Computed values

1. 2H-molybdenum disulfide (space group P6₃/mmc, hexagonal): PBEsol, with HSE06's band energies weighted hole mobility, the mobility times the density-of-states mass to the power 3/2 250 cm²/(V s), hole mobility in the basal plane, where the crystal is tetragonal, trigonal or hexagonal 500 cm²/(V s)
2. aluminum monotelluride (space group P6₃/mmc, hexagonal): PBEsol, with HSE06's band energies weighted hole mobility, the mobility times the density-of-states mass to the power 3/2 72 cm²/(V s), hole mobility in the basal plane, where the crystal is tetragonal, trigonal or hexagonal 93 cm²/(V s)